Computed values

Li2Pt(OH)6 [P-3]; r2SCAN+rVV10 (remark: without LO-TO splitting); highest zone-center phonon 3549 cm⁻¹
Sr2BN2Cl [Pnma]; r²SCAN; highest phonon frequency 1762 cm-1; mean phonon frequency 361 cm-1; Debye temperature of the mean phonon frequency 693 K; widest phonon gap 627 cm-1; zero point energy 67.1 meV/atom; isochoric specific heat at 298 K 0.474 J/(g K)
tetragonal Ga₅CuY [P4/mmm, tetragonal]; r2SCAN+rVV10+SOC; density of states within about 0.2 eV of the Fermi level 0.350 states/eV per atom
monoclinic GeCl₂ [C2/c, monoclinic]; r2SCAN+rVV10; mean Bader charge (Ge) 1.15 e; mean Bader charge (Cl) -0.58 e
YMnAl [Imma]; PBEsol+DMFT at 600 K with a fixed double counting; magnetic ions' share of the states at the poorer edge of the gap by DMFT, taken as 0 if there is no gap or a wide band sets it 0.00 %; mean lasting moment of the Mn atoms by DMFT 3.24 μB
W-Y-Al-Ta glass (20 at.% Y, 17 at.% Al and 12 at.% Ta, balance W); r²SCAN (remark: a learned potential made the glass; some cells are partly ordered; this method failed its lab check); total thermal conductivity (100 K) 1.66 W/(m K); total thermal conductivity (150 K) 2.34 W/(m K); total thermal conductivity (200 K) 3.01 W/(m K); total thermal conductivity (250 K) 3.67 W/(m K); total thermal conductivity (400 K) 5.70 W/(m K); total thermal conductivity (500 K) 7.08 W/(m K)
La2Pt2O7 [Fd-3m], at 600 K; r²SCAN; frequency below which heat is carried in 100 nm grains (50%) 74 cm-1; frequency below which heat is carried in 100 nm grains (90%) 235 cm-1
P6/mmm YGa₂(0001)/P6₃mc CdSe(0001)B interface, lattice match 3; r2SCAN+rVV10 with HSE06 band edges (remark: this method failed a lab check: a barrier's change between two metals on one substrate); electron barrier 0.0767 eV; hole barrier 1.38 eV
orthorhombic In₄Ni₂Dy₅ [Pbam, orthorhombic]; r²SCAN; electrons per atom (filled shells, In 5p) 2.3; band centre from the Fermi level (filled shells, In 5p) -2.21 eV
tetragonal Zn₃Pt₄Mn [I4/mmm, tetragonal]; r²SCAN; volume 14.3 Å³ per atom
YMg2AgAu4 [R-3m]; r²SCAN; wavelength (dip in reflectance) 460 nm; reflectance (dip in reflectance) 56 %
Pbam Bi₂Al₄O₉(001)/I4/mmm SrO₂(001) interface; r2SCAN+rVV10; work of separation 0.50 J/m²; shortest distance across 2.49 Å; interface dipole -0.04 eV
ScGaZnO4 [R3m]; r²SCAN; theoretical smallest direct gap 2.938 eV
half-Heusler SnNiTi, (111) surface plane, no spin; r2SCAN+rVV10; surface energy 2.09 J/m²
orthorhombic AlZnON [Pmc2₁, orthorhombic], Zn vacancy defect (v_Zn); r2SCAN with HSE06 band edges; unpaired electrons (charge +3) 1; unpaired electrons (charge +2) 0.00; unpaired electrons (charge 0) 2; unpaired electrons (charge -1) 1; unpaired electrons (charge -2) 0.00
C40 WSi₂, (101̄1) surface plane, a half-occupied layer of Si termination above Si, from the bulk band edges; r²SCAN; surface electron affinity 4.40 eV
trigonal Ga₂Mg₂Se₅ [P3̄m1, trigonal], electron carriers; r2SCAN + SOC (remark: The undoped crystal's own electrons and holes change the coefficient by 10 μV/K or more up to 10¹⁸ per cm³ at 900 K, and the second set's often at heavier doping and lower temperature too. Those values hang on the gap, and on giving electrons and holes the same relaxation time. r2SCAN usually makes a gap too narrow. HSE06 gives these bands a gap of 1.24 eV); Seebeck coefficient at 900 K (doping 1e+18 per cm³) -405 μV/K; Seebeck coefficient at 900 K (doping 1e+19 per cm³) -226 μV/K; Seebeck coefficient at 900 K (doping 1e+20 per cm³) -90 μV/K
tetragonal Ta₅Ge₃ [I4/mcm, tetragonal], (101) surface plane, Ta termination above Ge; r²SCAN; surface energy 1.91 J/m²
cotunnite-type CaH2 [Pnma]; diffusion Monte Carlo on cohesion (with LDA's fixed nodes); cohesive energy by diffusion Monte Carlo 2.83 eV per atom; vs observed: cohesive energy = 2.75 eV per atom
orthorhombic Rh₃Ca₂Ge₅ [Ibam, orthorhombic], (101) surface plane, slab: large; BEEF-vdW, on RPBE's structures; adsorption energy of H by BEEF-vdW -0.19 eV; adsorption energy of S by BEEF-vdW -1.314 eV; adsorption energy of H less that of S by BEEF-vdW 1.12 eV
tetragonal Sn₄ZnAg₃La₂ [P4̄m2, tetragonal]; r²SCAN; plasma frequency 3.79 eV; rms Fermi velocity 7.02 ×10⁵ m/s; resistivity times mean free path 27.8 ×10⁻¹⁶ Ω m²; lowest plasma frequency 1.63 eV; highest plasma frequency 4.49 eV; resistivity times mean free path along best axis 20.8 ×10⁻¹⁶ Ω m²
Sr2CuNi3Sb4 [C222], Pt substituting for Ni (5-fold site), 1 in 9; PET-OMat-S (machine-learned potential); substitution energy -0.58 eV
orthorhombic Mn₅CaO₇ [Cmcm, orthorhombic]; r2SCAN+U; field gradient's asymmetry (Ca) 0.41
NiIr2 [P-3m1]; r²SCAN; colour CIELAB (L*) 88; colour CIELAB (a*) 1; colour CIELAB (b*) 2; colour CIELAB (C*) 2